First-principles data

Task: estimate the EAM (force field) result for PdCo$_2$Pt (space group No. 99).
Answer: shear modulus (Hill average) 64.10 GPa, Young's modulus (Hill average) 174.8 GPa, elastic constant C11 322.1 GPa, elastic constant C12 151.9 GPa, elastic constant C13 189.9 GPa and elastic constant C33 226.7 GPa

Q: What does PBEsol give for MnCu$_2$SiSe$_2$Te$_2$ (space group No. 42)?
A: The shear modulus (Hill average) is 21.81 GPa, the Young's modulus (Hill average) is 58.62 GPa, the largest spin moment on one atom is 4.127 μB, the Poisson's ratio (Hill average) is 0.344, the longitudinal speed of sound in a polycrystal is 4.079 km/s and the transverse speed of sound in a polycrystal is 1.989 km/s.

Q: What does MACE-MPA-0 (machine-learned potential) give for uranium trisilicide (space group No. 221)?
A: The shear modulus (Hill average) is 94.63 GPa, the Young's modulus (Hill average) is 230.4 GPa, the elastic constant C11 is 252.1 GPa, the elastic constant C12 is 77.58 GPa, the elastic constant C44 is 99.89 GPa and the Poisson's ratio (Hill average) is 0.217.

Task: estimate the PET-OMat-S (machine-learned potential) result for NbTa$_3$As$_4$Se$_4$ (space group No. 5).
Answer: shear modulus (Hill average) 59.97 GPa, Young's modulus (Hill average) 152.0 GPa, highest zone-centre vibration of the computed cell 279.9 cm⁻¹, Poisson's ratio (Hill average) 0.267, longitudinal speed of sound in a polycrystal 4.556 km/s and transverse speed of sound in a polycrystal 2.569 km/s

Q: What does PET-MAD-S 1.6 (machine-learned potential) give for AgLaF$_4$ (space group No. 123)?
A: The shear modulus (Hill average) is 24.15 GPa, the Young's modulus (Hill average) is 65.15 GPa, the elastic constant C11 is 137.3 GPa, the elastic constant C12 is 57.38 GPa, the elastic constant C13 is 45.71 GPa and the elastic constant C33 is 90.92 GPa.

Q: What does r2SCAN give for Cd$_2$NiC$_{10}$N$_4$O$_8$H$_{14}$Cl$_4$ (space group No. 2)?
A: The shear modulus (Hill average) is 8.49 GPa, the Young's modulus (Hill average) is 22.38 GPa, the largest spin moment on one atom is 1.684 μB, the Poisson's ratio (Hill average) is 0.318, the longitudinal speed of sound in a polycrystal is 3.680 km/s and the transverse speed of sound in a polycrystal is 1.902 km/s.

Q: What does PBEsol give for PbMg$_2$F$_6$ (space group No. 162)?
A: The shear modulus (Hill average) is 30.28 GPa, the Young's modulus (Hill average) is 79.85 GPa, the elastic constant C11 is 122.2 GPa, the elastic constant C12 is 58.91 GPa and the elastic constant C13 is 55.74 GPa.

Q: What does PET-OMAD-S (machine-learned potential) give for SnInZn$_4$Zr$_6$ (space group No. 139)?
A: The shear modulus (Hill average) is 45.36 GPa, the Young's modulus (Hill average) is 118.9 GPa, the highest zone-centre vibration of the computed cell is 229.5 cm⁻¹, the energy of mixing from Zr3Zn2In and Zr3Zn2Sn in the P4/mmm structure is -7.191 meV/atom, the Poisson's ratio (Hill average) is 0.310 and the longitudinal speed of sound in a polycrystal is 4.654 km/s.

Q: What does PET-OMat-S (machine-learned potential) give for WCoN$_2$ (space group No. 186) (remark: not the ground state)?
A: The shear modulus (Hill average) is 108.3 GPa, the Young's modulus (Hill average) is 284.1 GPa, the elastic constant C11 is 464.5 GPa, the elastic constant C12 is 141.2 GPa, the elastic constant C13 is 136.4 GPa and the elastic constant C33 is 505.6 GPa.

Q: What does MACE-MPA-0 (machine-learned potential) give for Sn$_2$Au$_2$InPd (space group No. 160)?
A: The shear modulus (Hill average) is 5.16 GPa, the Young's modulus (Hill average) is 15.06 GPa, the elastic constant C11 is 74.13 GPa, the elastic constant C12 is 64.80 GPa, the elastic constant C13 is 53.48 GPa and the elastic constant C33 is 67.83 GPa.

Q: What does PET-MAD-S 1.6 (machine-learned potential) give for WSnCu$_6$SeS$_7$ (space group No. 160)?
A: The shear modulus (Hill average) is 23.25 GPa, the Young's modulus (Hill average) is 61.55 GPa, the highest zone-centre vibration of the computed cell is 433.1 cm⁻¹, the energy of mixing from Cu6SnWSe8 and Cu6SnWS8 in the F-43m structure is 1.331 meV/atom, the Poisson's ratio (Hill average) is 0.324 and the longitudinal speed of sound in a polycrystal is 4.192 km/s.

Task: estimate the SevenNet-0 (machine-learned potential) result for In$_2$HgCaF$_{10}$ (space group No. 2).
Answer: shear modulus (Hill average) 11.74 GPa, Young's modulus (Hill average) 29.85 GPa, Poisson's ratio (Hill average) 0.271, longitudinal speed of sound in a polycrystal 2.841 km/s, transverse speed of sound in a polycrystal 1.592 km/s and elastic Debye temperature 205.6 K

Task: estimate the PBEsol result for Be$_2$Ba$_3$As$_4$ (space group No. 12).
Answer: shear modulus (Hill average) 29.24 GPa, Young's modulus (Hill average) 71.76 GPa, Poisson's ratio (Hill average) 0.227, longitudinal speed of sound in a polycrystal 3.956 km/s, transverse speed of sound in a polycrystal 2.351 km/s and elastic Debye temperature 263.5 K

Task: estimate the SevenNet-0 (machine-learned potential) result for ScY$_3$Ge$_4$ (space group No. 8).
Answer: shear modulus (Hill average) 21.73 GPa, Young's modulus (Hill average) 59.48 GPa, highest zone-centre vibration of the computed cell 186.5 cm⁻¹, energy of mixing from ScGe and YGe in the Cmcm structure 13.73 meV/atom, Poisson's ratio (Hill average) 0.369 and longitudinal speed of sound in a polycrystal 4.305 km/s

Task: estimate the EAM (force field) result for Pd5Au4Ag2 (space group P-1).
Answer: shear modulus (Hill average) 37.17 GPa, Young's modulus (Hill average) 103.7 GPa, Poisson's ratio (Hill average) 0.395, longitudinal speed of sound in a polycrystal 3.830 km/s, transverse speed of sound in a polycrystal 1.594 km/s and elastic Debye temperature 213.8 K

Q: What does PET-OMat-S (machine-learned potential) give for AlGa$_2$BAs$_4$ (space group No. 156)?
A: The shear modulus (Hill average) is 43.08 GPa, the Young's modulus (Hill average) is 107.5 GPa, the elastic constant C11 is 125.4 GPa, the elastic constant C12 is 44.28 GPa, the elastic constant C13 is 32.99 GPa and the elastic constant C33 is 169.8 GPa.

Task: estimate the SevenNet-l3i5 (machine-learned potential) result for CdTi$_2$Sc$_2$Sb (space group No. 107).
Answer: shear modulus (Hill average) 18.78 GPa, Young's modulus (Hill average) 52.26 GPa, elastic constant C11 91.22 GPa, elastic constant C12 76.99 GPa, elastic constant C13 69.62 GPa and elastic constant C33 105.8 GPa

Q: What does MACE-MPA-0 (machine-learned potential) give for Au$_3$PdZr$_2$ (space group No. 99)?
A: The shear modulus (Hill average) is 46.22 GPa, the Young's modulus (Hill average) is 125.7 GPa, the elastic constant C11 is 161.2 GPa, the elastic constant C12 is 142.8 GPa, the elastic constant C13 is 114.4 GPa and the elastic constant C33 is 313.9 GPa.

Task: estimate the PET-OMat-S (machine-learned potential) result for La$_6$Sb$_2$Se$_3$S (space group No. 5).
Answer: shear modulus (Hill average) 29.68 GPa, Young's modulus (Hill average) 76.72 GPa, Poisson's ratio (Hill average) 0.292, longitudinal speed of sound in a polycrystal 4.049 km/s, transverse speed of sound in a polycrystal 2.193 km/s and elastic Debye temperature 234.0 K

Task: estimate the PET-MAD-S 1.6 (machine-learned potential) result for GaAl$_2$Sc$_3$N$_6$ (space group No. 156).
Answer: shear modulus (Hill average) 64.75 GPa, Young's modulus (Hill average) 171.6 GPa, elastic constant C11 261.3 GPa, elastic constant C12 114.0 GPa, elastic constant C13 127.6 GPa and elastic constant C33 213.0 GPa

Q: What does optB88-vdW give for Pb$_2$Li$_2$Se$_3$ (space group No. 12)?
A: The shear modulus (Hill average) is 15.61 GPa, the Young's modulus (Hill average) is 38.99 GPa, the Poisson's ratio (Hill average) is 0.249, the longitudinal speed of sound in a polycrystal is 2.771 km/s and the transverse speed of sound in a polycrystal is 1.602 km/s.

Q: What does r2SCAN give for KInRuH6 (space group P312)?
A: The shear modulus (Hill average) is 15.37 GPa, the Young's modulus (Hill average) is 41.05 GPa, the elastic constant C11 is 108.7 GPa, the elastic constant C12 is 53.77 GPa and the elastic constant C13 is 12.06 GPa.

Task: estimate the rVV10 result for C$_5$H$_5$BrIN (space group No. 11).
Answer: shear modulus (Hill average) 4.54 GPa, Young's modulus (Hill average) 12.30 GPa and Poisson's ratio (Hill average) 0.354

Q: What does PET-OMat-S (machine-learned potential) give for MgCd$_6$Te$_7$ (space group No. 160)?
A: The shear modulus (Hill average) is 12.59 GPa, the Young's modulus (Hill average) is 33.70 GPa, the elastic constant C11 is 55.27 GPa, the elastic constant C12 is 26.42 GPa, the elastic constant C13 is 22.68 GPa and the elastic constant C33 is 58.37 GPa.

Q: What does PET-OMat-S (machine-learned potential) give for Hf2Ni4ZnGa (space group P-31m)?
A: The shear modulus (Hill average) is 60.77 GPa, the Young's modulus (Hill average) is 161.6 GPa, the highest zone-centre vibration of the computed cell is 260.0 cm⁻¹, the energy relative to the P-3m1 order is 1.936 meV/atom, the Poisson's ratio (Hill average) is 0.330 and the longitudinal speed of sound in a polycrystal is 4.775 km/s.

Task: estimate the PBEsol result for Ca$_3$STe$_2$ (space group No. 164).
Answer: shear modulus (Hill average) 29.41 GPa, Young's modulus (Hill average) 72.76 GPa, elastic constant C11 81.80 GPa, elastic constant C12 25.13 GPa and elastic constant C13 31.25 GPa

Q: What does MACE-MPA-0 (machine-learned potential) give for RuTi$_3$ (space group No. 71)?
A: The shear modulus (Hill average) is 66.93 GPa, the Young's modulus (Hill average) is 176.4 GPa, the Poisson's ratio (Hill average) is 0.318, the longitudinal speed of sound in a polycrystal is 6.207 km/s, the transverse speed of sound in a polycrystal is 3.206 km/s and the elastic Debye temperature is 427.7 K.

Q: What does PET-OMAD-S (machine-learned potential) give for TaAu$_3$Se$_4$ (space group No. 215)?
A: The shear modulus (Hill average) is 17.45 GPa, the Young's modulus (Hill average) is 44.87 GPa, the elastic constant C11 is 63.63 GPa, the elastic constant C12 is 20.59 GPa, the elastic constant C44 is 15.16 GPa and the Poisson's ratio (Hill average) is 0.286.

Task: estimate the r2SCAN result for Al$_3$PAsSb (space group No. 8).
Answer: shear modulus (Hill average) 42.29 GPa, Young's modulus (Hill average) 106.2 GPa, Poisson's ratio (Hill average) 0.256, Vickers hardness (empirical estimate) 6.386 GPa and longitudinal speed of sound in a polycrystal 6.018 km/s

Task: estimate the MACE-MPA-0 (machine-learned potential) result for RhBa (space group No. 194).
Answer: shear modulus (Hill average) 14.51 GPa, Young's modulus (Hill average) 38.96 GPa, elastic constant C11 56.89 GPa, elastic constant C12 25.76 GPa, elastic constant C13 29.59 GPa and elastic constant C33 102.9 GPa

Task: estimate the GFN1-xTB (tight binding) result for In$_2$PAs (space group No. 12).
Answer: shear modulus (Hill average) 15.40 GPa, Young's modulus (Hill average) 40.90 GPa, Poisson's ratio (Hill average) 0.328, Vickers hardness (empirical estimate) 2.325 GPa, longitudinal speed of sound in a polycrystal 3.462 km/s and transverse speed of sound in a polycrystal 1.750 km/s

Task: estimate the PET-OMat-S (machine-learned potential) result for In2SnS (space group I-42d).
Answer: shear modulus (Hill average) 14.59 GPa, Young's modulus (Hill average) 38.46 GPa, elastic constant C11 46.10 GPa, elastic constant C12 30.63 GPa, elastic constant C13 28.48 GPa and elastic constant C33 49.37 GPa